{"formula": "Zn9SnS10", "sg": "C2", "xc": "a learned potential, on slabs that it relaxed and DFT didn't", "weighted surface energy ⟨γ⟩ from the Wulff construction (slabs optimised with an ML potential, not with DFT) [J/m^2]": 0.51, "area fraction of the dominant facet family in the Wulff shape (MLIP-relaxed slabs, no DFT relaxation) [%]": 54, "Wulff shape flatness (MLIP-relaxed slabs, no DFT relaxation)": 1.54, "equilibrium crystal shape (ECS) elongation from MLFF-relaxed slabs without DFT relaxation": 1.01, "Wulff shape sphericity (MLIP-relaxed slabs, no DFT relaxation)": 0.80}
{"formula": "tetragonal KSrMg2Sn2", "sg": "#129", "xc": "a learned potential, on slabs that it relaxed and DFT didn't", "weighted surface energy ⟨γ⟩ from the Wulff construction (slabs optimised with an ML potential, not with DFT) [J/m^2]": 0.37, "area fraction of the dominant facet family in the Wulff shape (MLIP-relaxed slabs, no DFT relaxation) [%]": 63, "Wulff shape flatness (MLIP-relaxed slabs, no DFT relaxation)": 3.4, "equilibrium crystal shape (ECS) elongation from MLFF-relaxed slabs without DFT relaxation": 1, "Wulff shape sphericity (MLIP-relaxed slabs, no DFT relaxation)": 0.73}
{"formula": "tetragonal Y4Te5", "sg": "#87", "case": "face: (0 0 1)", "xc": "a learned potential, on slabs that it relaxed and DFT didn't", "weighted surface energy ⟨γ⟩ from the Wulff construction (slabs optimised with an ML potential, not with DFT) [J/m^2]": 0.57, "area fraction of the dominant facet family in the Wulff shape (MLIP-relaxed slabs, no DFT relaxation) [%]": 59, "Wulff shape flatness (MLIP-relaxed slabs, no DFT relaxation)": 1.13, "equilibrium crystal shape (ECS) elongation from MLFF-relaxed slabs without DFT relaxation": 1, "Wulff shape sphericity (MLIP-relaxed slabs, no DFT relaxation)": 0.83, "Wulff area fraction of {001} from slabs relaxed with a machine-learned potential and not with DFT [%]": 34}